Simulation summary

Task: estimate the GGA-PBEsol result for Ca2InGe2 (space group P4/mbm).
Answer: shear modulus μ 36 GPa and E 88 GPa

Q: What does r²SCAN give for Ge2 In6 O9 Pt1 (space group Fm3̄m)?
A: The energy separation ΔE to the next valence band is 0.00 eV.